Q: What does r²SCAN give for MnAuSe2 in R-3m?
A: The energy above the ground-state hull is 54 meV per atom, the cohesive energy of the solid is 3.41 eV per atom, the density of states at the Fermi level is 0.27 per eV per atom, the unrenormalised electronic heat capacity coefficient is 2.56 mJ/(mol K²), the density is 7.31 g/cm^3 and the formation energy with SOC is -0.470 eV per atom.

Task: estimate the r²SCAN result for AuPtPd2Ba6 in R3, rhombohedral.
Answer: energy above the ground-state hull 42 meV per atom, cohesive energy of the solid 3.54 eV per atom, density of states at the Fermi level 0.65 per eV per atom, unrenormalised electronic heat capacity coefficient 15.4 mJ/(mol K²), density 5.82 g/cm^3 and formation energy with SOC -0.567 eV per atom

Q: What does r²SCAN give for Au6Pd6Ca in Immm, orthorhombic?
A: The energy above the ground-state hull is 41 meV per atom, the cohesive energy of the solid is 3.88 eV per atom, the density of states at the Fermi level is 0.47 per eV per atom, the unrenormalised electronic heat capacity coefficient is 14.3 mJ/(mol K²), the density is 13.5 g/cm^3 and the formation energy with SOC is -0.246 eV per atom.

Q: What does r²SCAN give for In6HfY in P4/mmm, tetragonal?
A: The energy above the ground-state hull is 39 meV per atom, the cohesive energy of the solid is 3.44 eV per atom, the density of states at the Fermi level is 0.31 per eV per atom, the unrenormalised electronic heat capacity coefficient is 5.92 mJ/(mol K²), the density is 8.51 g/cm^3 and the formation energy with SOC is -0.339 eV per atom.

Task: estimate the r²SCAN result for Zn6Ir11B5 in Pmm2, orthorhombic.
Answer: energy above the ground-state hull 0.0 meV per atom, cohesive energy of the solid 5.68 eV per atom, density of states at the Fermi level 0.25 per eV per atom, unrenormalised electronic heat capacity coefficient 13.2 mJ/(mol K²), density 15.57 g/cm^3 and formation energy with SOC -0.293 eV per atom

Task: estimate the r²SCAN result for NiPrC2 in Amm2, orthorhombic.
Answer: energy above the ground-state hull 0.0 meV per atom, density of states at the Fermi level 0.41 per eV per atom, unrenormalised electronic heat capacity coefficient 3.88 mJ/(mol K²) and density 6.87 g/cm^3

Task: estimate the r²SCAN result for Ag2Ni3Ba in P6/mmm, hexagonal.
Answer: energy above the ground-state hull 302 meV per atom, cohesive energy of the solid 3.47 eV per atom, density of states at the Fermi level 0.86 per eV per atom, unrenormalised electronic heat capacity coefficient 12.12 mJ/(mol K²) and density 8.22 g/cm^3

Q: What does r²SCAN give for In5ZnBa6 in Cmmm, orthorhombic?
A: The energy above the ground-state hull is 59 meV per atom, the cohesive energy of the solid is 2.60 eV per atom, the density of states at the Fermi level is 0.79 per eV per atom, the unrenormalised electronic heat capacity coefficient is 22.3 mJ/(mol K²) and the density is 5.32 g/cm^3.

Task: estimate the r²SCAN result for AlY2LiO in P4/mmm, tetragonal.
Answer: energy above the ground-state hull 0.0 meV per atom, cohesive energy of the solid 4.75 eV per atom, density of states at the Fermi level 0.16 per eV per atom, unrenormalised electronic heat capacity coefficient 1.85 mJ/(mol K²) and density 4.07 g/cm^3

Q: What does r²SCAN give for NiFe2MgC in P4/mmm, tetragonal?
A: The energy above the ground-state hull is 122 meV per atom, the cohesive energy of the solid is 4.61 eV per atom, the density of states at the Fermi level is 0.39 per eV per atom, the unrenormalised electronic heat capacity coefficient is 4.60 mJ/(mol K²) and the density is 5.98 g/cm^3.

Q: What does r²SCAN give for V4CH3 in R-3m, rhombohedral?
A: The energy above the ground-state hull is 67 meV per atom, the cohesive energy of the solid is 4.50 eV per atom, the density of states at the Fermi level is 0.57 per eV per atom, the unrenormalised electronic heat capacity coefficient is 10.88 mJ/(mol K²) and the density is 5.67 g/cm^3.

Task: estimate the r²SCAN result for Cr2WV3 in P4/mmm, tetragonal.
Answer: energy above the ground-state hull 42 meV per atom, cohesive energy of the solid 4.82 eV per atom, density of states at the Fermi level 0.82 per eV per atom, unrenormalised electronic heat capacity coefficient 11.64 mJ/(mol K²), density 9.14 g/cm^3 and formation energy with SOC 0.012 eV per atom

Q: What does r²SCAN give for SnPdMg2 in P4/mmm, tetragonal?
A: The energy above the ground-state hull is 68 meV per atom, the cohesive energy of the solid is 3.11 eV per atom, the density of states at the Fermi level is 0.30 per eV per atom, the unrenormalised electronic heat capacity coefficient is 2.84 mJ/(mol K²), the density is 5.86 g/cm^3 and the formation energy with SOC is -0.414 eV per atom.

Q: What does r²SCAN give for Bi2CuPd5 in Pmma, orthorhombic?
A: The energy above the ground-state hull is 49 meV per atom, the cohesive energy of the solid is 3.80 eV per atom, the density of states at the Fermi level is 0.49 per eV per atom, the unrenormalised electronic heat capacity coefficient is 9.20 mJ/(mol K²), the density is 12.33 g/cm^3 and the formation energy with SOC is -0.125 eV per atom.

Q: What does r²SCAN give for AlAu2BaGe in P4/nmm, tetragonal?
A: The energy above the ground-state hull is 62 meV per atom, the cohesive energy of the solid is 3.88 eV per atom, the density of states at the Fermi level is 0.44 per eV per atom, the unrenormalised electronic heat capacity coefficient is 5.15 mJ/(mol K²), the density is 9.26 g/cm^3 and the formation energy with SOC is -0.625 eV per atom.

Q: What does r²SCAN give for Ca3Ru2Zn9 in Immm?
A: The energy above the ground-state hull is 28 meV per atom, the cohesive energy of the solid is 2.52 eV per atom, the density of states at the Fermi level is 0.41 per eV per atom, the unrenormalised electronic heat capacity coefficient is 13.4 mJ/(mol K²) and the density is 6.04 g/cm^3.

Task: estimate the r²SCAN result for InAgMgSc in F-43m, cubic.
Answer: energy above the ground-state hull 35 meV per atom, cohesive energy of the solid 3.10 eV per atom, density of states at the Fermi level 0.35 per eV per atom, unrenormalised electronic heat capacity coefficient 3.32 mJ/(mol K²) and density 5.96 g/cm^3

Q: What does r²SCAN give for Mg2Cu9In in R-3m?
A: The energy above the ground-state hull is 61 meV per atom, the cohesive energy of the solid is 3.44 eV per atom, the density of states at the Fermi level is 0.36 per eV per atom, the unrenormalised electronic heat capacity coefficient is 10.1 mJ/(mol K²) and the density is 7.34 g/cm^3.

Q: What does r²SCAN+rVV10 give for Sn5Se6 in C2/m?
A: The energy above the ground-state hull is 46 meV per atom, the cohesive energy of the solid is 3.47 eV per atom, the density of states at the Fermi level is 0.33 per eV per atom, the unrenormalised electronic heat capacity coefficient is 8.5 mJ/(mol K²), the density is 5.96 g/cm^3 and the formation energy with SOC is -0.414 eV per atom.

Q: What does r²SCAN give for V3Nb2B6 in Cmmm, orthorhombic?
A: The energy above the ground-state hull is 61 meV per atom, the cohesive energy of the solid is 6.64 eV per atom, the density of states at the Fermi level is 0.35 per eV per atom, the unrenormalised electronic heat capacity coefficient is 9.1 mJ/(mol K²) and the density is 6.35 g/cm^3.

Q: What does r²SCAN give for GaCuBa2 in P21/m, monoclinic?
A: The energy above the ground-state hull is 26 meV per atom, the cohesive energy of the solid is 2.94 eV per atom, the density of states at the Fermi level is 0.58 per eV per atom, the unrenormalised electronic heat capacity coefficient is 5.48 mJ/(mol K²) and the density is 5.15 g/cm^3.

Q: What does r²SCAN give for CePt4In in F-43m?
A: The energy above the ground-state hull is 7 meV per atom, the cohesive energy of the solid is 5.72 eV per atom, the density of states at the Fermi level is 0.81 per eV per atom, the unrenormalised electronic heat capacity coefficient is 11.40 mJ/(mol K²), the density is 15.53 g/cm^3 and the formation energy with SOC is -0.852 eV per atom.
Experimentally, CePt4In (F-43m) has a Sommerfeld coefficient of 2500.2 mJ/(mol K²) (extrapolated to 0 K).

Task: estimate the r²SCAN result for Cu4BaSi2 in I4/mcm, tetragonal.
Answer: energy above the ground-state hull 77 meV per atom, cohesive energy of the solid 4.03 eV per atom, density of states at the Fermi level 0.38 per eV per atom, unrenormalised electronic heat capacity coefficient 6.23 mJ/(mol K²) and density 6.57 g/cm^3

Task: estimate the r²SCAN result for In4Ag6Ba in P-6, hexagonal.
Answer: energy above the ground-state hull 45 meV per atom, cohesive energy of the solid 2.81 eV per atom, density of states at the Fermi level 0.46 per eV per atom, unrenormalised electronic heat capacity coefficient 11.9 mJ/(mol K²) and density 8.27 g/cm^3

Task: estimate the r²SCAN result for Cr8Ta3Ti in R3m, rhombohedral.
Answer: energy above the ground-state hull 55 meV per atom, cohesive energy of the solid 4.65 eV per atom, density of states at the Fermi level 0.64 per eV per atom, unrenormalised electronic heat capacity coefficient 18.2 mJ/(mol K²), density 10.29 g/cm^3 and formation energy with SOC 0.049 eV per atom

Task: estimate the r²SCAN result for PtY3Si3 in C2/m, monoclinic.
Answer: energy above the ground-state hull 9 meV per atom, cohesive energy of the solid 5.64 eV per atom, density of states at the Fermi level 0.53 per eV per atom, unrenormalised electronic heat capacity coefficient 8.75 mJ/(mol K²), density 6.33 g/cm^3 and formation energy with SOC -1.055 eV per atom

Task: estimate the r²SCAN result for PtZn3 in Pmmn.
Answer: energy above the ground-state hull 16 meV per atom, cohesive energy of the solid 2.95 eV per atom, density of states at the Fermi level 0.27 per eV per atom, unrenormalised electronic heat capacity coefficient 2.52 mJ/(mol K²), density 11.58 g/cm^3 and formation energy with SOC -0.409 eV per atom

Q: What does r²SCAN give for Bi2NiTi8 in C2/m, monoclinic?
A: The energy above the ground-state hull is 80 meV per atom, the cohesive energy of the solid is 4.38 eV per atom, the density of states at the Fermi level is 0.79 per eV per atom, the unrenormalised electronic heat capacity coefficient is 20.5 mJ/(mol K²), the density is 7.33 g/cm^3 and the formation energy with SOC is -0.114 eV per atom.

Task: estimate the r²SCAN result for ZnAg2Mg6 in Immm, orthorhombic.
Answer: energy above the ground-state hull 54 meV per atom, cohesive energy of the solid 2.03 eV per atom, density of states at the Fermi level 0.29 per eV per atom, unrenormalised electronic heat capacity coefficient 6.12 mJ/(mol K²) and density 3.91 g/cm^3

Q: What does r²SCAN give for In3ZnY8 in P63mc, hexagonal?
A: The energy above the ground-state hull is 0.0 meV per atom, the cohesive energy of the solid is 3.91 eV per atom, the density of states at the Fermi level is 0.58 per eV per atom, the unrenormalised electronic heat capacity coefficient is 16.3 mJ/(mol K²) and the density is 5.55 g/cm^3.

Task: estimate the r²SCAN result for Al5RhSc in P4/mmm, tetragonal.
Answer: energy above the ground-state hull 0.0 meV per atom, cohesive energy of the solid 4.59 eV per atom, density of states at the Fermi level 0.30 per eV per atom, unrenormalised electronic heat capacity coefficient 4.90 mJ/(mol K²) and density 3.98 g/cm^3

Task: estimate the r²SCAN+rVV10 result for IrCs2I2Cl4 in I4/mmm, tetragonal.
Answer: energy above the ground-state hull 21 meV per atom, cohesive energy of the solid 3.24 eV per atom, density of states at the Fermi level 0.51 per eV per atom, unrenormalised electronic heat capacity coefficient 10.80 mJ/(mol K²), density 4.97 g/cm^3 and formation energy with SOC -1.338 eV per atom